ScTi3Ni3Pt9 in C2/m | r2SCAN meta-GGA | unit-cell volume (32 atoms) 461.8 Å³
NaFe2Al6Si3 in P6/mmm | DFT (PBE) | unit cell volume 195.7 Å³ | number of formula units Z 1
TlAuS2 in P4/mbm | r2SCAN meta-GGA | conventional cell volume 201.6 Å³ | number of atoms in the cell 8
CaLu2HfO6 in Pc | r2SCAN meta-GGA | unit cell volume 257.8 Å³ | number of formula units Z 2 | volume per atom 12.89 Å³
Hf2Te in C2/m | r2SCAN meta-GGA | unit cell volume (24 atoms) 577.2 Å³ | volume per atom 24.05 Å³
AgGa2S3I in Cm | r2SCAN+rVV10 | unit cell volume (Z = 2) 338.5 Å³
BaHfIrAl in F-43m | r2SCAN meta-GGA | unit cell volume (Z = 4) 325.6 Å³
Pt2Ag5 in C2/m | r2SCAN+rVV10 | unit cell volume (Z = 2) 228.1 Å³ | volume per atom 16.29 Å³
CeIn3 in Pm-3m | DFT (PBEsol) | conventional cell volume 98.84 Å³ | number of atoms in the cell 4 | volume per atom 24.71 Å³
Sn3Zn2Te5 in R-3m | DFT (PBEsol) | conventional cell volume (hexagonal axes, 30 atoms) 823.4 Å³
Hf2AgN in P6_3/mmc | HSE06 hybrid DFT | cell volume 129.8 Å³ | number of formula units Z 2
AgLuS2 in P2_1/c | r2SCAN meta-GGA | volume of the unit cell (Z = 4) 344.8 Å³ | volume per atom 21.55 Å³
YLiH2F2 in R3m | optB88-vdW | unit cell volume (hexagonal axes) 227.7 Å³ | number of formula units Z 3
V2RhC in R-3m | DFT-LDA | volume of the conventional unit cell (hexagonal axes) 132.2 Å³ | number of atoms in the cell 12
zircon-type holmium orthovanadate | DFT-LDA | cell volume 301.7 Å³ | number of atoms in the cell 24
NbVO5 in Pmn2_1 | r2SCAN meta-GGA | volume of the unit cell (14 atoms) 183.0 Å³
pyrite-type ruthenium ditelluride | DFT (PBE) | cell volume V (Z = 4) 269.7 Å³
InMoO4F in C2/m | r2SCAN meta-GGA | unit cell volume (28 atoms) 477.5 Å³
Ce3U2O10 in R-3m | r2SCAN+U | volume of the conventional unit cell (hexagonal axes, Z = 3) 608.9 Å³
La3Ti2AlO9 in P-3m1 | SevenNet-0 (machine-learned potential) | unit cell volume (Z = 1) 179.0 Å³
xenon difluoride in I4/mmm | SevenNet-0+D3(BJ) (machine-learned potential) | unit-cell volume (6 atoms) 135.2 Å³
Sn4Se3S in Pm | HSE06+D3 | cell volume 199.9 Å³ | number of formula units Z 1 | volume per atom 24.99 Å³
NbMoB in Cmcm | DFT (PBEsol) | cell volume V 151.1 Å³ | number of formula units Z 4
NbTiCN in R3m | DFT (PBEsol) | conventional cell volume (hexagonal axes, Z = 3) 122.6 Å³ | volume per atom 10.22 Å³